Within r²SCAN with HSE06's shift, amorphous Si27Ge22Se28Te23 (remark: a learned potential made the glass) is found to have a real part of the refractive index at 1550 nm of 3.131.